Formula & Symmetry & Theory & Unit cell volume (hexagonal axes) [Å³] & Number of atoms in the cell \\
\hline
Al$_{4}$Nb & R-3m & r2SCAN+SOC & 250.9 & 15 \\